Crystal & Space group & System & Method & Remark & Result \\
\hline
monoclinic Ba$_2$Ag$_2$Cd$_2$S$_5$ & C2/m, #12 & - & PET-OMAD-S+D3(BJ) (machine-learned potential) & - & elastic Debye temperature 225.3 K \\
tetragonal Cr$_2$Al & I4/mmm, #139 & at 300 K & r²SCAN & - & cubic forces at classical thermal displacements percent of harmonic 11; four phonon percent of heat carrying phonons scattering 7; tunnelling percent of conductivity 0.00 \\
Ir4Si5 & P21/m & at 300 K & r²SCAN & metallic, and in good metals electrons carry most of the heat; the lattice part leaves out scattering by electrons, so may be too high & electronic thermal conductivity by Wiedemann Franz at 300 K 24 W/(m K); lattice thermal conductivity (a) 8.9 W/(m K); lattice thermal conductivity (b) 7.2 W/(m K); lattice thermal conductivity (c) 8.1 W/(m K) \\
rhombohedral LaAlO$_3$(11-20)/cubic BeSe(110) stack & - & - & r2SCAN+rVV10 & - & work of separation 1.66 J/m²; shortest distance across 1.57 Å; interface dipole -2.06 eV \\
tetragonal Ca$_4$GeP$_4$ & P4$_2$/nmc, #137 & at 300 K & r²SCAN & - & frequency below which heat is carried in 100 nm grains (50%) 68 cm-1; frequency below which heat is carried in 100 nm grains (90%) 172 cm-1 \\
chalcopyrite CuAlTe$_2$(110)/tetragonal AgInSe$_2$(110) heterointerface & - & - & r2SCAN+rVV10 with HSE06 band edges & not checked against measurements & valence offset (film less substrate) 0.48 eV; conduction offset (film less substrate) 1.71 eV \\
rhombohedral Li$_6$MoO$_6$ & R-3, #148 & - & PBEsol & - & lowest optical phonon at the zone centre (negative if imaginary) 189.6 cm⁻¹; mean electronic relative permittivity 3.978; long-wavelength refractive index (mean over directions) 1.994; birefringence (extraordinary less ordinary index) -0.026 \\
luzonite-type In$_{0.75}$Ga$_{0.25}$As & P-43m, #215 & native arsenic interstitial, in the growth that favours it most & r2SCAN+rVV10 with HSE06 band edges & - & formation energy with Fermi level at valence band top (charge +3) 2.42 eV; formation energy with Fermi level at valence band top (charge +2) 2.58 eV; formation energy with Fermi level at valence band top (charge +1) 2.04 eV; formation energy with Fermi level at valence band top (charge 0) 2.62 eV \\
Fm-3m Ir(100) on Pna21 CdP2(100) & - & - & r2SCAN+rVV10 with HSE06 band edges & this method failed a lab check: a barrier's change between two metals on one substrate & electron barrier 1.09 eV; hole barrier 1.03 eV \\
trigonal Ta$_2$TiSi$_2$C$_5$ & P3m1, #156 & -3% biaxial strain in the (11-20) plane & PBEsol & - & density of states within about 0.2 eV of the Fermi level 0.277 states/eV per atom; energy relative to the unstrained cell 25.45 meV/atom; mean in-plane stress, positive in tension -10.57 GPa \\
Ba2GeS4 & P21/m & holes & HSE06 + SOC & - & highest power factor over relaxation time (300 K) 11 ×10¹⁰ W/(m K² s) \\
Pb3SnTe4 & P4/mmm & electrons & HSE06 + SOC & - & Seebeck coefficient at 300 K (doping 1e+18 per cm³) -118 μV/K; Seebeck coefficient at 300 K (doping 1e+19 per cm³) -99 μV/K; Seebeck coefficient at 300 K (doping 1e+20 per cm³) -47 μV/K \\